{"compound": "P63/mmc Cd(0001) on Pm-3m NbO(100)", "method": "r²SCAN+rVV10", "work of separation [J/m²]": 1.89, "shortest distance across [Å]": 2.88, "contact potential [eV]": 0.48}
{"compound": "Zn (0001) on an orthorhombic perovskite-type SrHfO3 (001) substrate", "method": "r²SCAN+rVV10", "remark": "this method failed a lab check: a work of adhesion's change between two substrates", "work of separation [J/m²]": 0.85, "work of adhesion (at most twice the metal's surface energy) [J/m²]": 0.85, "contact angle [degrees]": 62}
{"compound": "film of anti-ThCr2Si2-type La2BiO2 (101) on C15 ZrW2 (100)", "method": "r²SCAN+rVV10", "work of separation [J/m²]": 2.76, "shortest distance across [Å]": 2.11, "contact potential [eV]": -0.565}
{"compound": "film of monoclinic Te2O5 (001) on tetragonal La2Pd2O5 (110)", "method": "r²SCAN+rVV10", "work of separation [J/m²]": 1.36, "shortest distance across [Å]": 2.08}
{"compound": "Bi (0001) on a Si3N4 (10−10) (β-silicon nitride type) substrate", "method": "r²SCAN+rVV10", "remark": "this method failed its lab check", "work of separation [J/m²]": 0.85, "work of adhesion (at most twice the metal's surface energy) [J/m²]": 0.62, "contact angle [degrees]": 0}
{"compound": "film of orthorhombic InS (100) on cubic SrN2O6 (110)", "method": "r²SCAN+rVV10", "work of separation [J/m²]": 0.394, "shortest distance across [Å]": 2.31, "interface dipole [eV]": 1.11}
{"compound": "film of hexagonal La (0001) on cubic LaMg (111)", "method": "r²SCAN+rVV10", "work of separation [J/m²]": 1.64, "shortest distance across [Å]": 3.07, "contact potential [eV]": 0.876}
{"compound": "film of bcc Li (110) on hexagonal Tm (10-10)", "method": "r²SCAN+rVV10", "work of separation [J/m²]": 1.41, "shortest distance across [Å]": 3.02, "contact potential [eV]": -0.297}
{"compound": "film of hexagonal Re (10-10) on cubic GaN (100)", "method": "r²SCAN+rVV10", "remark": "this method failed a lab check: work of separation", "work of separation [J/m²]": 5.22}
{"compound": "film of hexagonal AlB2 (10-11) on pyrite-type CuS2 (100)", "method": "r²SCAN+rVV10", "work of separation [J/m²]": 1.83, "shortest distance across [Å]": 1.86, "contact potential [eV]": -0.796}
{"compound": "Ag(111) on BeO(10−10) (wurtzite structure)", "method": "r²SCAN+rVV10", "remark": "this method failed a lab check: a work of adhesion's change between two substrates", "work of separation [J/m²]": 0.57, "work of adhesion (at most twice the metal's surface energy) [J/m²]": 0.57, "contact angle [degrees]": 123}
{"compound": "film of trigonal SnS2 (0001) on cubic ZnSe2 (110)", "method": "r²SCAN+rVV10", "work of separation [J/m²]": 0.251, "shortest distance across [Å]": 2.89, "interface dipole [eV]": 0.0450}
{"compound": "film of trigonal Ta2C (10-10) on cubic CaO (100)", "method": "r²SCAN+rVV10", "remark": "this method failed a lab check: work of separation", "work of separation [J/m²]": 1.29}
{"compound": "Na (110) on an anti-CdI2-type Ta2C (01−12) substrate", "method": "r²SCAN+rVV10", "work of separation [J/m²]": 1.21, "work of adhesion (at most twice the metal's surface energy) [J/m²]": 0.526, "contact angle [degrees]": 0, "spacing [Å]": 2.24}
{"compound": "film of hexagonal NbAu2 (11-20) on orthorhombic FeP2 (101)", "method": "r²SCAN+rVV10", "remark": "this method failed a lab check: work of separation", "work of separation [J/m²]": 3.24}
{"compound": "film of cubic YB6 (110) on monoclinic Ga2O3 (100)", "method": "r²SCAN+rVV10", "remark": "this method failed a lab check: work of separation", "work of separation [J/m²]": 1.39}
{"compound": "P-3m1 Ba5Nb4O15(0001) on P42/ncm AuBr(001)", "method": "r²SCAN+rVV10", "work of separation [J/m²]": 0.30, "shortest distance across [Å]": 3.01, "interface dipole [eV]": -0.37}
{"compound": "Ag(111) on TaN-ended TaN(11−21) (ε-TaN structure)", "method": "r²SCAN+rVV10", "work of separation [J/m²]": 1.99, "work of adhesion (at most twice the metal's surface energy) [J/m²]": 1.99, "contact angle [degrees]": 53, "spacing [Å]": 2.38}
{"compound": "film of MAX-phase Ti2AlN (0001) on cubic Li3Sb (111)", "method": "r²SCAN+rVV10", "remark": "this method failed a lab check: work of separation", "work of separation [J/m²]": 1.58}
{"compound": "film of cubic La2Hf2O7 (110) on monoclinic InTaO4 (110)", "method": "r²SCAN+rVV10", "work of separation [J/m²]": 1.59, "shortest distance across [Å]": 2.08, "interface dipole [eV]": -1.13}
{"compound": "film of rutile RuO2 (101) on monoclinic ZrO2 (110)", "method": "r²SCAN+rVV10", "remark": "this method failed a lab check: work of separation", "work of separation [J/m²]": 1.37}
{"compound": "film of tetragonal TiAl3 (112) on cubic AlAs (110)", "method": "r²SCAN+rVV10", "remark": "this method failed a lab check: work of separation", "work of separation [J/m²]": 1.40}
{"compound": "P63/mmc Hf(10-11) on Pnma SrSnO3(001)", "method": "r²SCAN+rVV10", "remark": "this method failed a lab check: work of separation", "work of separation [J/m²]": 4.39}
{"compound": "I4/mcm Ta2Si(211) on Pm-3m CoAl(110)", "method": "r²SCAN+rVV10", "work of separation [J/m²]": 4.28, "shortest distance across [Å]": 2.11, "contact potential [eV]": -0.541}